{"compound": "Bi2Pt3Te2", "space_group": "C2/m", "method": "r2SCAN meta-GGA", "electrons per atom (filled shells, Pt 5d)": 9.0, "band centre from the Fermi level (filled shells, Pt 5d) [eV]": -3.53, "electrons per atom (filled shells, Bi 6s)": 1.9, "band centre from the Fermi level (filled shells, Bi 6s) [eV]": -11.13, "electrons per atom (filled shells, Bi 6p)": 3.0, "band centre from the Fermi level (filled shells, Bi 6p) [eV]": -3.57}
{"compound": "BiPd6Te2", "space_group": "I4mm", "method": "HSE12", "density of states within about 0.2 eV of the Fermi level [states/eV per atom]": 0.297}
{"compound": "Co4Pt3Rh", "space_group": "C2/m", "method": "r2SCAN meta-GGA", "mean Bader basin volume (Co) [Å³]": 10.5, "mean Bader basin volume (Rh) [Å³]": 14.2, "mean Bader basin volume (Pt) [Å³]": 16.3}
{"compound": "AgAl3La", "space_group": "Cmcm", "method": "r2SCAN meta-GGA", "field gradient Vzz (La) [×10²¹ V/m²]": 4.69, "field gradient's asymmetry (La)": 0.14, "quadrupole coupling size (La) [MHz]": 23.4, "highest NQR line (La) [MHz]": 5.00, "field gradient Vzz (Ag) [×10²¹ V/m²]": -2.23, "field gradient's asymmetry (Ag)": 0.88}